Zn2CdMgO4 (I-42m, no. 121) by r2SCAN → electronic dielectric constant 4.20, ε_ionic 4.35, index of refraction 2.05, birefringence magnitude 0.002, R (below Eg) 0.118, electronic polarizability αe 12.6 Å³ per formula unit